{"formula": "Ba2SrZr3O9", "sg": "Pmm2", "xc": "SevenNet-0 (machine-learned potential)", "lowest q = 0 optical phonon frequency ν_opt (minus sign if imaginary) [cm⁻¹]": 43.63}
{"formula": "ScGaAl2N4", "sg": "Cmmm", "case": "+1.5% uniaxial strain along [100], other dimensions held", "xc": "r2SCAN", "lowest q = 0 optical phonon frequency ν_opt (minus sign if imaginary) [cm⁻¹]": 171.2}
{"formula": "In3PdRh2Mg3", "sg": "P-62m, hexagonal", "xc": "PET-OMat-S (machine-learned potential)", "lowest q = 0 optical phonon frequency ν_opt (minus sign if imaginary) [cm⁻¹]": 78.24}
{"formula": "CrCs3O8", "sg": "I-42m, tetragonal", "xc": "SevenNet-0+D3(BJ) (machine-learned potential)", "lowest q = 0 optical phonon frequency ν_opt (minus sign if imaginary) [cm⁻¹]": 47.08}
{"formula": "YLi2RbCl6", "sg": "R-3, rhombohedral", "case": "shear strain of +3.6% between the [0001] and [1-100] directions", "xc": "PBEsol", "lowest q = 0 optical phonon frequency ν_opt (minus sign if imaginary) [cm⁻¹]": 41.43}
{"formula": "Hf3CuN4", "sg": "Pm-3m, cubic", "xc": "PET-MAD-S 1.6 (machine-learned potential)", "lowest q = 0 optical phonon frequency ν_opt (minus sign if imaginary) [cm⁻¹]": 83.85}
{"formula": "LaMo2Si2C", "sg": "P4/mmm", "xc": "HSE06", "lowest q = 0 optical phonon frequency ν_opt (minus sign if imaginary) [cm⁻¹]": 130.9}
{"formula": "VPt", "sg": "P4/mmm", "case": "+4.5% biaxial strain in the (100) plane, other dimensions held", "xc": "vdW-DF2", "lowest q = 0 optical phonon frequency ν_opt (minus sign if imaginary) [cm⁻¹]": 91.60}
{"formula": "Cd2Pt", "sg": "Fm-3m, cubic", "xc": "LDA", "lowest q = 0 optical phonon frequency ν_opt (minus sign if imaginary) [cm⁻¹]": 142.8}
{"formula": "Ga2CuAgO4", "sg": "P-6m2, hexagonal", "case": "at 1.5 GPa", "xc": "PBEsol", "lowest q = 0 optical phonon frequency ν_opt (minus sign if imaginary) [cm⁻¹]": 45.22}
{"formula": "Cd3Mg2S3Te2", "sg": "R3m, rhombohedral", "xc": "HSE06", "lowest q = 0 optical phonon frequency ν_opt (minus sign if imaginary) [cm⁻¹]": 26.63}
{"formula": "RhBiI6", "sg": "C2, monoclinic", "case": "uniaxial [100] strain of -1.5%", "xc": "rVV10", "lowest q = 0 optical phonon frequency ν_opt (minus sign if imaginary) [cm⁻¹]": 20.96}